Calculated properties

Crystal & Symmetry & Theory & max. AM spin splitting [eV] & Mean altermagnetic spin-splitting energy ⟨ΔE⟩ [eV] & Altermagnetic (AM) stabilisation energy ΔE = min(E_non-AM) − min(E_AM) [meV per magnetic atom] \\
\hline
Fe2GeO5 & I4_1/amd & r²SCAN+U & 0.54 & 0.098 & 8.2 \\
FeSbO3 & Pnma & r²SCAN+U & 0.32 & 0.043 & 18.3 \\